Simulation summary

crystal & space group & method & result \\
\hline
ordered CaAlSi0.5Ge0.5O4F & C2 & r²SCAN & volume of the unit cell 354.6 Å³; number of atoms in the cell 32 \\
cubic cuprous nitride & - & PET-MAD-S 1.6 (machine-learned potential) & volume of the conventional unit cell 53.74 Å³; number of formula units Z 1 \\
Ca3Zn3Ga8 & Immm & r²SCAN & unit-cell volume (28 atoms) 526.4 Å³ \\
WIr2 & C2/m & DFT-LDA & unit-cell volume 171.4 Å³; number of atoms in the cell 12 \\